DFT results

CaYIr4 (F-43m), +2% biaxial strain in the (001) plane by PET-OMat-S (machine-learned potential) => wavenumber of the lowest-lying optical phonon at the Brillouin zone centre (negative if imaginary) 37.52 1/cm
TaRuSb (F-43m), Ta vacancy by HSE => transition level (2-/1+) above Ev 0.69 eV, transition level (2-/1+) below Ec 0.61 eV, triple acceptor level (3-/2-) above Ev 0.88 eV, triple acceptor level (3-/2-) below Ec 0.42 eV